DFT results

compound  space group  method  result
Cs₃NaH₄  #47  DFT-r2SCAN  conventional cell volume 224.6 Å³; number of formula units Z 1
Cu₂SrGe₂  #139  DFT-PBEsol  volume of the unit cell (Z = 2) 180.1 Å³
AgSrGe₃  #107  PET-OMat-S (machine-learned potential)  cell volume V (Z = 2) 227.5 Å³
CdZnBe2Te4  Pmn21  r2SCAN+rVV10  volume of the conventional unit cell 425.9 Å³; number of atoms in the cell 16
KFr₂IBr₂  #12  DFT-r2SCAN  conventional cell volume 1186 Å³; number of atoms in the cell 24
Ru  #229  DFT-r2SCAN  cell volume V (2 atoms) 27.86 Å³; volume per atom 13.93 Å³
GePTe3  R-3  rev-vdW-DF2  conventional cell volume (hexagonal axes, 30 atoms) 862.2 Å³
LaAlIn2O6  R-3  DFT-PBEsol  volume of the conventional unit cell (hexagonal axes, 30 atoms) 414.0 Å³
MnP-type NiSi  Pnma  DFT-PBE  unit cell volume (8 atoms) 97.77 Å³; volume per atom 12.22 Å³
Bi₂Sn₈AsP₃  #6  DFT-PBEsol  volume of the conventional unit cell 355.5 Å³; number of formula units Z 1
SnPd₃  #166  DFT-r2SCAN  cell volume V (hexagonal axes, Z = 3) 192.2 Å³
filled skutterudite Fe₄SmP₁₂  -  DFT-PBE  cell volume V (34 atoms) 474.0 Å³
AlBN₂  #160  DFT-PBEsol  unit cell volume (hexagonal axes, Z = 3) 98.36 Å³
SnNbTaO₆  #8  DFT-PBEsol  unit cell volume (Z = 2) 259.2 Å³
GaInSc₄N₆  #10  DFT-PBEsol  conventional cell volume (12 atoms) 133.3 Å³; volume per atom 11.11 Å³
ZrMg₂S₂O₂  #8  MACE-MPA-0 (machine-learned potential)  unit cell volume 253.7 Å³; number of formula units Z 2; volume per atom 18.12 Å³
rock-salt AlN  -  DFT-PBEsol  conventional cell volume (Z = 4) 66.67 Å³; volume per atom 8.334 Å³
Ag4IrCu3  C2/m  DFT-PBEsol  volume of the conventional unit cell (Z = 2) 231.0 Å³; volume per atom 14.44 Å³
alpha-AlCuCl₄  -  DFT-r2SCAN  unit-cell volume 295.6 Å³; number of formula units Z 2
Al₄Sb₃P  #215  SOGGA11  unit cell volume 214.9 Å³; number of formula units Z 1
NiCO3  R-3c  r2SCAN+U, at 300 K with vibrations  unit cell volume (hexagonal axes) 274.2 Å³; number of formula units Z 6; volume per atom 9.140 Å³
TiKF₃  #62  r2SCAN+U  volume of the conventional unit cell (20 atoms) 296.4 Å³; volume per atom 14.82 Å³
PdMnRb₂Br₆  #127  r2SCAN+U+rVV10  conventional cell volume 576.6 Å³; number of atoms in the cell 20
Y2AlPbSi2  P-1  DFT-PBEsol  volume of the unit cell 128.0 Å³; number of atoms in the cell 6